DFT results

We ran DFT (r2SCAN) on orthorhombic Al9Ba3Cu2 (space group Immm) and found that its mean imaginary part of the interband dielectric function from 800 to 2500 nm is 37. When YZrIr (space group P-62m) is calculated with DFT (r2SCAN), the mean imaginary part of the interband dielectric function from 800 to 2500 nm is 27. We ran DFT (r2SCAN) on tetragonal MgSn2SrZn (space group I-4m2) and found that its mean imaginary part of the interband dielectric function from 800 to 2500 nm is 14. We ran DFT (r2SCAN) on orthorhombic Al3Au2HfNiZr2 (space group Amm2) and found that its mean imaginary part of the interband dielectric function from 800 to 2500 nm is 40. We ran DFT (r2SCAN) on orthorhombic Co3Pt3Ti2 (space group Pmmm) and found that its mean imaginary part of the interband dielectric function from 800 to 2500 nm is 22. When orthorhombic La2PtSi3 (space group Fmmm) is calculated with DFT (r2SCAN), the mean imaginary part of the interband dielectric function from 800 to 2500 nm is 18. When tetragonal Ir9RhV2 (space group P4/mmm) is calculated with DFT (r2SCAN), the mean imaginary part of the interband dielectric function from 800 to 2500 nm is 83. When tetragonal Al7Ba2Mg (space group P-4m2) is calculated with DFT (r2SCAN), the mean imaginary part of the interband dielectric function from 800 to 2500 nm is 29. We ran DFT (r2SCAN) on orthorhombic Ca2GaRu2 (space group Immm) and found that its mean imaginary part of the interband dielectric function from 800 to 2500 nm is 18. When orthorhombic IrRhScZn (space group Pmmm) is calculated with DFT (r2SCAN), the mean imaginary part of the interband dielectric function from 800 to 2500 nm is 22. When rhombohedral CoLa6PtRh2 (space group R3) is calculated with DFT (r2SCAN), the mean imaginary part of the interband dielectric function from 800 to 2500 nm is 35. We ran DFT (r2SCAN) on monoclinic SSb2W (space group C2/m) and found that its mean imaginary part of the interband dielectric function from 800 to 2500 nm is 12. We ran DFT (r2SCAN) on tetragonal Ru2TaTi3 (space group P4/mmm) and found that its mean imaginary part of the interband dielectric function from 800 to 2500 nm is 34. We ran DFT (r2SCAN) on tetragonal InRu2Zr3 (space group P4/mmm) and found that its mean imaginary part of the interband dielectric function from 800 to 2500 nm is 38. When TlLaO (space group P4/nmm) is calculated with DFT (r2SCAN), the mean imaginary part of the interband dielectric function from 800 to 2500 nm is 11. When SrCaGa2Si2 (space group P63/mmc) is calculated with DFT (r2SCAN), the mean imaginary part of the interband dielectric function from 800 to 2500 nm is 9.8. We ran DFT (r2SCAN) on tetragonal CrMo3W4 (space group P4/mmm) and found that its mean imaginary part of the interband dielectric function from 800 to 2500 nm is 57. When tetragonal PdPt12Zn3 (space group P4/mmm) is calculated with DFT (r2SCAN), the mean imaginary part of the interband dielectric function from 800 to 2500 nm is 68. When hexagonal Nb6ScSn6 (space group P6/mmm) is calculated with DFT (r2SCAN), the mean imaginary part of the interband dielectric function from 800 to 2500 nm is 43. We ran DFT (r2SCAN) on PdAuO2 (space group P63/mmc) and found that its mean imaginary part of the interband dielectric function from 800 to 2500 nm is 18. We ran DFT (r2SCAN) on orthorhombic Au2Ge4La3Rh2 (space group Immm) and found that its mean imaginary part of the interband dielectric function from 800 to 2500 nm is 23. When Sc3HfGeSi7 (space group Pmm2) is calculated with DFT (r2SCAN), the mean imaginary part of the interband dielectric function from 800 to 2500 nm is 30. We ran DFT (r2SCAN) on orthorhombic Au3CuPd2 (space group Cmmm) and found that its mean imaginary part of the interband dielectric function from 800 to 2500 nm is 24. When monoclinic Mo2Pt3Rh4 (space group C2/m) is calculated with DFT (r2SCAN), the mean imaginary part of the interband dielectric function from 800 to 2500 nm is 87.